DFT results

formula, space group, case, method, calculated band gap [eV]
Pt₂IrZrSc₂Sb₃, "Imm2, orthorhombic", -, hybrid DFT (HSE06), 1.3
Sr₇H₁₂Br₂, "P6̄, hexagonal", -, hybrid DFT (HSE06), 4.8
Zr(O₁₋ₓSₓ)₂ (x = 0.0625), "P2₁/c, monoclinic", random substitutional alloy, hybrid DFT (HSE06), 3.5
Y2BiO5, P21/c, -, r²SCAN+rVV10, 1.1